Calculated properties

With DFT (r2SCAN), we obtain for tetragonal Mo3B2 [P4/mbm, #127] (at 300 kelvin) a heat-carrier mean free path (median) of 71 nm, a median group speed of heat-conducting phonon modes of 3.0 km/s and a median lifetime of the phonons responsible for heat conduction of 26 ps.
With r²SCAN+rVV10, we obtain for rhombohedral americium triiodide [R-3, #148] (at 300 kelvin) a heat-carrier mean free path (median) of 8.3 nm, a median group speed of heat-conducting phonon modes of 0.87 km/s and a median lifetime of the phonons responsible for heat conduction of 7.6 ps.
With DFT (r2SCAN), we obtain for monoclinic CrTiVSe4 [Cm, #8] (at 300 kelvin) a heat-carrier mean free path (median) of 37 nm, a median group speed of heat-conducting phonon modes of 2.5 km/s and a median lifetime of the phonons responsible for heat conduction of 14 ps.
With DFT (r2SCAN), we obtain for CaAlSiO4F [C2/c] (at 600 K) a heat-carrier mean free path (median) of 4.1 nm, a median group speed of heat-conducting phonon modes of 3.8 km/s and a median lifetime of the phonons responsible for heat conduction of 1.2 ps.
Calculations on monoclinic Ge2V2O7 [C2/c, #15] (at 600 kelvin) with r²SCAN+U yield a heat-carrier mean free path (median) of 24 nm, a median group speed of heat-conducting phonon modes of 3.0 km/s and a median lifetime of the phonons responsible for heat conduction of 8.4 ps.
Calculations on CaAl2As2O7 [R32] (at 300 K) with DFT (r2SCAN) yield a heat-carrier mean free path (median) of 23 nm, a median group speed of heat-conducting phonon modes of 3.1 km/s and a median lifetime of the phonons responsible for heat conduction of 7.1 ps.
Calculations on VOBr [Pmmn] (at 600 K) with r²SCAN+U+rVV10 yield a heat-carrier mean free path (median) of 6.1 nm, a median group speed of heat-conducting phonon modes of 2.8 km/s and a median lifetime of the phonons responsible for heat conduction of 2.6 ps.
Calculations on ZnScRhO4 [Imma] (at 300 K) with DFT (r2SCAN) yield a heat-carrier mean free path (median) of 140 nm, a median group speed of heat-conducting phonon modes of 3.1 km/s and a median lifetime of the phonons responsible for heat conduction of 36 ps.
With r²SCAN+U, we obtain for rhombohedral MnIn2SnO6 [R3, #146] (at 300 kelvin) a heat-carrier mean free path (median) of 88 nm, a median group speed of heat-conducting phonon modes of 3.0 km/s and a median lifetime of the phonons responsible for heat conduction of 22 ps.
Calculations on orthorhombic CuPtO2 [Pmna, #53] (at 300 kelvin) with DFT (r2SCAN) yield a heat-carrier mean free path (median) of 200 nm, a median group speed of heat-conducting phonon modes of 2.5 km/s and a median lifetime of the phonons responsible for heat conduction of 70 ps.
Calculations on monoclinic CdZn2O3 [Cc, #9] (at 300 kelvin) with DFT (r2SCAN) yield a heat-carrier mean free path (median) of 57 nm, a median group speed of heat-conducting phonon modes of 2.4 km/s and a median lifetime of the phonons responsible for heat conduction of 24 ps.
With r²SCAN+rVV10, we obtain for tetragonal YTeF [P4/nmm, #129] (at 300 kelvin) a heat-carrier mean free path (median) of 6.4 nm, a median group speed of heat-conducting phonon modes of 2.5 km/s and a median lifetime of the phonons responsible for heat conduction of 2.8 ps.
With DFT (r2SCAN), we obtain for rhombohedral AuCrS2 [R-3m, #166] (at 300 kelvin) a heat-carrier mean free path (median) of 93 nm, a median group speed of heat-conducting phonon modes of 2.9 km/s and a median lifetime of the phonons responsible for heat conduction of 32 ps.
With DFT (r2SCAN), we obtain for triclinic BaSr2Ge3O9 [P-1, #2] (at 600 kelvin) a heat-carrier mean free path (median) of 9.0 nm, a median group speed of heat-conducting phonon modes of 2.2 km/s and a median lifetime of the phonons responsible for heat conduction of 3.7 ps.
Calculations on tetragonal SrCaSb [I4/mmm, #139] (at 600 kelvin) with r²SCAN+rVV10 yield a heat-carrier mean free path (median) of 8.7 nm, a median group speed of heat-conducting phonon modes of 2.5 km/s and a median lifetime of the phonons responsible for heat conduction of 4.2 ps.
Calculations on hexagonal NaBeAs [P63/mmc, #194] (at 300 kelvin) with DFT (r2SCAN) yield a heat-carrier mean free path (median) of 29 nm, a median group speed of heat-conducting phonon modes of 3.1 km/s and a median lifetime of the phonons responsible for heat conduction of 9.2 ps.
Calculations on ZnTe [P6422] (at 300 K) with r²SCAN+rVV10 yield a heat-carrier mean free path (median) of 46 nm, a median group speed of heat-conducting phonon modes of 2.0 km/s and a median lifetime of the phonons responsible for heat conduction of 23 ps.
With DFT (r2SCAN), we obtain for tetragonal CdIn2GeN4 [I-42m, #121] (at 300 kelvin) a heat-carrier mean free path (median) of 240 nm, a median group speed of heat-conducting phonon modes of 3.1 km/s and a median lifetime of the phonons responsible for heat conduction of 72 ps.
With r²SCAN+U, we obtain for monoclinic iron(III) niobate [C2/m, #12] (at 600 kelvin) a heat-carrier mean free path (median) of 19 nm, a median group speed of heat-conducting phonon modes of 3.3 km/s and a median lifetime of the phonons responsible for heat conduction of 4.4 ps.
With DFT (r2SCAN), we obtain for monoclinic FeRuTe4 [P2/m, #10] (at 300 kelvin) a heat-carrier mean free path (median) of 80 nm, a median group speed of heat-conducting phonon modes of 2.5 km/s and a median lifetime of the phonons responsible for heat conduction of 32 ps.
Calculations on orthorhombic CuMnHfS4 [Imma, #74] (at 600 kelvin) with DFT (r2SCAN) yield a heat-carrier mean free path (median) of 38 nm, a median group speed of heat-conducting phonon modes of 2.5 km/s and a median lifetime of the phonons responsible for heat conduction of 12 ps.
With DFT (r2SCAN), we obtain for BaCrS2 [P4/nmm] (at 300 K) a heat-carrier mean free path (median) of 13 nm, a median group speed of heat-conducting phonon modes of 2.0 km/s and a median lifetime of the phonons responsible for heat conduction of 6.5 ps.
Calculations on Al2Sn(BO3)2F2 [I41/amd] (at 600 K) with DFT (r2SCAN) yield a heat-carrier mean free path (median) of 18 nm, a median group speed of heat-conducting phonon modes of 2.5 km/s and a median lifetime of the phonons responsible for heat conduction of 5.9 ps.
With DFT (r2SCAN), we obtain for tetragonal MgAl2GeN4 [I-42m, #121] (at 600 kelvin) a heat-carrier mean free path (median) of 68 nm, a median group speed of heat-conducting phonon modes of 5.4 km/s and a median lifetime of the phonons responsible for heat conduction of 12 ps.
Calculations on orthorhombic MgZnV4O10 [Amm2, #38] (at 600 kelvin) with r²SCAN+U yield a heat-carrier mean free path (median) of 5.3 nm, a median group speed of heat-conducting phonon modes of 3.2 km/s and a median lifetime of the phonons responsible for heat conduction of 1.7 ps.
Calculations on monoclinic TlSrF5 [C2/c, #15] (at 300 kelvin) with DFT (r2SCAN) yield a heat-carrier mean free path (median) of 4.3 nm, a median group speed of heat-conducting phonon modes of 2.0 km/s and a median lifetime of the phonons responsible for heat conduction of 2.1 ps.
With DFT (r2SCAN), we obtain for monoclinic monocalcium aluminate [P21/c, #14] (at 300 kelvin) a heat-carrier mean free path (median) of 12 nm, a median group speed of heat-conducting phonon modes of 3.2 km/s and a median lifetime of the phonons responsible for heat conduction of 3.8 ps.
With r²SCAN+rVV10, we obtain for orthorhombic Ba2GdInSe5 [Cmc21, #36] (at 300 kelvin) a heat-carrier mean free path (median) of 23 nm, a median group speed of heat-conducting phonon modes of 1.6 km/s and a median lifetime of the phonons responsible for heat conduction of 14 ps.
With DFT (r2SCAN), we obtain for tetragonal PdAu2O4 [P4/ncc, #130] (at 300 kelvin) a heat-carrier mean free path (median) of 58 nm, a median group speed of heat-conducting phonon modes of 2.4 km/s and a median lifetime of the phonons responsible for heat conduction of 24 ps.
Calculations on orthorhombic RbPSeS2 [Immm, #71] (at 300 kelvin) with r²SCAN+rVV10 yield a heat-carrier mean free path (median) of 6.8 nm, a median group speed of heat-conducting phonon modes of 1.9 km/s and a median lifetime of the phonons responsible for heat conduction of 3.5 ps.
With DFT (r2SCAN), we obtain for monoclinic strontium metaborate [P21/c, #14] (at 600 kelvin) a heat-carrier mean free path (median) of 9.9 nm, a median group speed of heat-conducting phonon modes of 3.1 km/s and a median lifetime of the phonons responsible for heat conduction of 3.8 ps.
With r²SCAN+rVV10, we obtain for orthorhombic Sr3In2P4 [Pnnm, #58] (at 300 kelvin) a heat-carrier mean free path (median) of 43 nm, a median group speed of heat-conducting phonon modes of 2.4 km/s and a median lifetime of the phonons responsible for heat conduction of 14 ps.